DFT results

* ZrSnS₃ in Pnma: HSE06 + spin-orbit coupling Seebeck coefficient at zero doping and 900 K with 1/τ(E) ∝ DOS(E) 166 μV/K
* Cd2Fe3Si in R-3m: mBEEF mean atomic volume 14.5 Å³/atom
* monoclinic tridymite (SiO2) in Cc: r2SCAN shifted to the HSE06 gap long-wavelength refractive index 1.46, electronic dielectric constant 2.12, refractive index n (λ = 589 nm) 1.46, Δn(λ → ∞) 0.003, birefringence Δn at 589 nm 0.003, Abbe number 90 [observed: SiO2 (amorphous): electronic permittivity 2.25; SiO2 (quartz, P3121): refractive index 1.54 (natural), size of the birefringence 0.00891 (single crystal, at 750 nm)]
* LiPuO₂(PO₄) in P-1: r2SCAN effective electron mass along a direction 5° from [010] 7.5 m0, electron m* at 12° relative to [101] 40 m0
* cubic palladium diselenide: r2SCAN superconducting pairing gap 0.91 meV, relative spread of the superconducting gap 22 %, λL 76 nm, coherence length ξ 49 nm, renormalized Sommerfeld coefficient γ0(1 + λep) 8.1 mJ/(K² mol of formula units), spin-summed Fermi-level DOS 0.62 per eV per atom
* Pd₅Pt₂In₂ in C2/m: r2SCAN PDOS(EF) of palladium 4d orbitals per eV per atom of Pd 0.40, PDOS(EF) of platinum 5d orbitals per eV per atom of Pt 0.56, PDOS(EF) of indium 5s orbitals per eV per atom of In 0.087, PDOS(EF) of indium 5p orbitals per eV per atom of In 0.23
* HgIn₄Te₂Se in Cm: r2SCAN+rVV10 mean atomic volume 33.6 Å³/atom
* NiPtF6 in R-3: r2SCAN+U zz component of the Ni electric-field-gradient tensor in its principal axis system -0.46 ×10²¹ V/m², quadrupole asymmetry parameter for nickel 0.00, absolute value of the nuclear quadrupole coupling constant of nickel 1.80 MHz, Ni NQR frequency ν_NQR (highest line) 0.900 MHz, zz component of the F electric-field-gradient tensor in its principal axis system 22.4 ×10²¹ V/m², quadrupole asymmetry parameter for fluorine 0.26